Computed values

## monoclinic K5H3F2 (010) (space group C2/m), 5.8 Å thick
r²SCAN results
surface electron affinity (EA): 0.47 eV

## Zn5Te4S (space group Imm2), (100) surface, ending in Zn5Te4S over Zn5Te4S, from the bulk band edges
r2SCAN+rVV10 results
surface electron affinity (EA): 3.81 eV

## monoclinic Li2O2 (001) (space group C2/m), outermost layer Li, subsurface O, from the bulk band edges
r²SCAN results
surface electron affinity (EA): 1.14 eV

## tetragonal AgHg2GaS4 (110) (space group I-42m), outermost layer S, subsurface 2 Hg, from the bulk band edges
HSE results
surface electron affinity (EA): 5.24 eV

## rhombohedral Y2CS (10-14) (space group R-3m), outermost layer Y, subsurface CS, from the bulk band edges
r²SCAN results
surface electron affinity (EA): 3.50 eV

## monoclinic Al8O5(BO4)(BO3)3 (10-1) (space group C2/m), outermost layer 4 O, subsurface Al, half a plane of Al2O2B4 and O, from the bulk band edges
r²SCAN results
surface electron affinity (EA): 3.90 eV

## alpha-Sr2V2O7 (001) (space group P-1), outermost layer O, subsurface O and SrO2, from the bulk band edges
HSE results
surface electron affinity (EA): 2.66 eV

## triclinic LiMgInMo3O12 (010) (space group P-1), outermost layer O, subsurface 2 O and Mo, from the bulk band edges
r²SCAN results
surface electron affinity (EA): 5.13 eV

## monoclinic Sr2Ca(BO3)2 (20-1) (space group C2/m), outermost layer O, subsurface B, from the bulk band edges
HSE results
surface electron affinity (EA): 0.93 eV

## rhombohedral CaSc2TiO6 (11-20) (space group R3), outermost layer O, subsurface O and O, from the bulk band edges
HSE results
surface electron affinity (EA): 2.37 eV

## triclinic La5Gd3O12 (001) (space group P1), outermost layer La3GdO6, subsurface LaO2 and La2O, from the bulk band edges
r²SCAN results
surface electron affinity (EA): 0.58 eV

## MnSn4Te5 (space group I4), (110) surface, ending in Te over Sn, from the bulk band edges
HSE results
surface electron affinity (EA): 3.84 eV